| formula | symmetry | functional | In-5s N(EF) per eV per In atom | In-5p N(EF) per eV per In atom | Sb-5s N(EF) per eV per Sb atom | Sb-5p N(EF) per eV per Sb atom | Te-5s N(EF) per eV per Te atom | Te-5p N(EF) per eV per Te atom |
|---|---|---|---|---|---|---|---|---|
| InSbTe₂ | P2₁/m | r²SCAN+rVV10 | 0.085 | 0.044 | 0.016 | 0.17 | 0.008 | 0.10 |